Computed values

We ran r2SCAN on orthorhombic CsDySiS₄ (P2₁2₁2₁) and found that its refractive indices for light polarised (along a) is 2.161, its refractive indices for light polarised (along b) is 2.120 and its refractive indices for light polarised (along c) is 1.953. We ran r2SCAN on orthorhombic Cd₂ZnSe₃ (Imm2) and found that its refractive indices for light polarised (along a) is 2.547, its refractive indices for light polarised (along b) is 2.558 and its refractive indices for light polarised (along c) is 2.556. We ran r²SCAN and r²SCAN+rVV10 on In2SnSe5 (P1) and found that its refractive indices for light polarised (at θ = 65° from z and φ = 96° from x) is 2.334, its refractive indices for light polarised (at θ = 32° from z and φ = −124° from x) is 2.620 and its refractive indices for light polarised (at θ = 72° from z and φ = −3° from x) is 2.753. We ran r2SCAN on Zr2Pt2AlSb (I-42d) and found that its refractive indices for light polarised (across c) is 3.975 and its refractive indices for light polarised (along c) is 3.994.